Calculated properties

At the r2SCAN meta-GGA level, Ti2CuBi3 [P-4m2] shows a 6p-projected electron count per Bi site in the occupied bands of 3.6 and an E_F-referenced center of mass of the occupied Bi 6p partial DOS of -2.85 eV.

According to r2SCAN meta-GGA, PaTcIn [C2/m] has a 5s-projected electron count per In site in the occupied bands of 1.0, an E_F-referenced center of mass of the occupied In 5s partial DOS of -6.22 eV, a 5p-projected electron count per In site in the occupied bands of 2.0 and an E_F-referenced center of mass of the occupied In 5p partial DOS of -2.65 eV.

At the r²SCAN+U level, CrPaSiO6 [P-31c] shows a 3p-projected electron count per Si site in the occupied bands of 0.8, a DOS-weighted average of E − E_VBM over occupied Si 3p states of -5.44 eV, a 2p-projected electron count per O site in the occupied bands of 4.8 and a DOS-weighted average of E − E_VBM over occupied O 2p states of -3.11 eV.

At the r2SCAN meta-GGA level, SnRuIrO6 [P42nm] shows a 5s-projected electron count per Sn site in the occupied bands of 0.7, a DOS-weighted average of E − E_VBM over occupied Sn 5s states of -7.85 eV, a 5p-projected electron count per Sn site in the occupied bands of 0.8, a DOS-weighted average of E − E_VBM over occupied Sn 5p states of -6.07 eV, a 4d-projected electron count per Ru site in the occupied bands of 5.9 and a DOS-weighted average of E − E_VBM over occupied Ru 4d states of -3.45 eV.

According to r2SCAN meta-GGA, ScMoRh6 [P4/mmm] has a 3d-projected electron count per Sc site in the occupied bands of 1.8, an E_F-referenced center of mass of the occupied Sc 3d partial DOS of -2.57 eV, a 4d-projected electron count per Mo site in the occupied bands of 5.0, an E_F-referenced center of mass of the occupied Mo 4d partial DOS of -3.22 eV, a 4d-projected electron count per Rh site in the occupied bands of 8.2 and an E_F-referenced center of mass of the occupied Rh 4d partial DOS of -2.87 eV.

At the r2SCAN meta-GGA level, BaLa2Ti3O10 [Cmcm] shows a 5p-projected electron count per Ba site in the occupied bands of 5.9, a DOS-weighted average of E − E_VBM over occupied Ba 5p states of -10.20 eV, a 5d-projected electron count per La site in the occupied bands of 1.1, a DOS-weighted average of E − E_VBM over occupied La 5d states of -2.57 eV, a 4f-projected electron count per La site in the occupied bands of 0.2 and a DOS-weighted average of E − E_VBM over occupied La 4f states of -1.45 eV.

According to r²SCAN+U+rVV10, CsMnFeCl6 [P312] has a 3p-projected electron count per Cl site in the occupied bands of 5.6 and a DOS-weighted average of E − E_VBM over occupied Cl 3p states of -2.30 eV.

At the r2SCAN meta-GGA level, ZrCr3 [R-3m] shows a 4d-projected electron count per Zr site in the occupied bands of 3.0, an E_F-referenced center of mass of the occupied Zr 4d partial DOS of -1.63 eV, a 3d-projected electron count per Cr site in the occupied bands of 5.1 and an E_F-referenced center of mass of the occupied Cr 3d partial DOS of -2.04 eV.

At the r2SCAN meta-GGA level, Ca2ZrTiGe2O10 [P-1] shows a 4d-projected electron count per Zr site in the occupied bands of 1.7, a DOS-weighted average of E − E_VBM over occupied Zr 4d states of -2.90 eV, a 3d-projected electron count per Ti site in the occupied bands of 1.9, a DOS-weighted average of E − E_VBM over occupied Ti 3d states of -2.78 eV, a 4s-projected electron count per Ge site in the occupied bands of 0.5 and a DOS-weighted average of E − E_VBM over occupied Ge 4s states of -6.70 eV.

At the r2SCAN meta-GGA level, Pu2Zn17 [R-3m] shows a 6d-projected electron count per Pu site in the occupied bands of 3.9, an E_F-referenced center of mass of the occupied Pu 6d partial DOS of -2.60 eV, a 5f-projected electron count per Pu site in the occupied bands of 5.5, an E_F-referenced center of mass of the occupied Pu 5f partial DOS of -1.05 eV, a 3d-projected electron count per Zn site in the occupied bands of 10 and an E_F-referenced center of mass of the occupied Zn 3d partial DOS of -7.68 eV.

At the r2SCAN meta-GGA level, La3Cu2Si4 [C2/m] shows a 3p-projected electron count per Si site in the occupied bands of 3.1 and an E_F-referenced center of mass of the occupied Si 3p partial DOS of -2.67 eV.

According to r2SCAN meta-GGA, ScTa5C5 [C2/m] has a 3d-projected electron count per Sc site in the occupied bands of 1.9, a 5d-projected electron count per Ta site in the occupied bands of 3.7, a 2p-projected electron count per C site in the occupied bands of 3.4 and an E_F-referenced center of mass of the occupied C 2p partial DOS of -4.23 eV.

At the r²SCAN+U level, NaPuCl6 [Fm-3m] shows a 6d-projected electron count per Pu site in the occupied bands of 2.4, a 5f-projected electron count per Pu site in the occupied bands of 4.8, a DOS-weighted average of E − E_VBM over occupied Pu 5f states of -1.82 eV, a 3p-projected electron count per Cl site in the occupied bands of 5.3 and a DOS-weighted average of E − E_VBM over occupied Cl 3p states of -1.19 eV.

At the r²SCAN+rVV10 level, MnTaS4 [Pmn21] shows a 3d-projected electron count per Mn site in the occupied bands of 5.3, an E_F-referenced center of mass of the occupied Mn 3d partial DOS of -3.96 eV, a 5d-projected electron count per Ta site in the occupied bands of 3.7, a 3p-projected electron count per S site in the occupied bands of 4.5 and an E_F-referenced center of mass of the occupied S 3p partial DOS of -3.77 eV.

According to r²SCAN+U+rVV10, Cu2PdF8 [C2/m] has a 3d-projected electron count per Cu site in the occupied bands of 9.1, a DOS-weighted average of E − E_VBM over occupied Cu 3d states of -2.38 eV, a 4d-projected electron count per Pd site in the occupied bands of 7.5, a DOS-weighted average of E − E_VBM over occupied Pd 4d states of -3.36 eV, a 2p-projected electron count per F site in the occupied bands of 5.6 and a DOS-weighted average of E − E_VBM over occupied F 2p states of -2.66 eV.

At the r2SCAN meta-GGA level, NiCu5Zn6 [Cmmm] shows a 3d-projected electron count per Ni site in the occupied bands of 9.1, an E_F-referenced center of mass of the occupied Ni 3d partial DOS of -1.64 eV, a 3d-projected electron count per Cu site in the occupied bands of 9.8, an E_F-referenced center of mass of the occupied Cu 3d partial DOS of -3.42 eV, a 3d-projected electron count per Zn site in the occupied bands of 10 and an E_F-referenced center of mass of the occupied Zn 3d partial DOS of -7.67 eV.